ScNbN2Cl2 (P-6m2) | PBEsol | unit-cell volume 100.3 Å³ | number of formula units Z 1 | volume per atom 16.71 Å³
BeZn4S5 (R3m) | PBEsol | unit-cell volume (hexagonal axes) 546.4 Å³ | number of formula units Z 3 | volume per atom 18.21 Å³
TaNbP2 (Imm2, no. 44) | PET-OMat-S (machine-learned potential) | unit-cell volume 385.0 Å³ | number of formula units Z 6 | volume per atom 16.04 Å³
vacancy-ordered double perovskite cesium hafnium bromide | PBEsol | unit-cell volume (36 atoms) 1249 Å³ | volume per atom 34.70 Å³
Nb4MoSi3 (I4/mcm, no. 140) | r2SCAN | unit-cell volume (Z = 4) 499.2 Å³
MnPd (P4/mmm) | revTPSS | unit-cell volume 28.38 Å³ | number of atoms in the cell 2
AlGa3Te10 (P1, no. 1) | r2SCAN+D3(BJ) | unit-cell volume (14 atoms) 450.4 Å³
VCr3Fe5 (Imm2, no. 44) | PBEsol | unit-cell volume 199.2 Å³ | number of atoms in the cell 18
B2 InY (Pm-3m, no. 221) | r2SCAN (remark: doubtful) | unit-cell volume (Z = 1) 52.90 Å³
Pt2Ag (P-3m1, no. 164) | PBEsol | unit-cell volume (3 atoms) 46.22 Å³
Mo3Ru6Co (P3m1, no. 156) | PET-OMat-S (machine-learned potential) | unit-cell volume (Z = 1) 141.6 Å³
Pb2TeS (P4/mmm, no. 123) | PET-OMat-S (machine-learned potential) | unit-cell volume 126.2 Å³ | number of formula units Z 1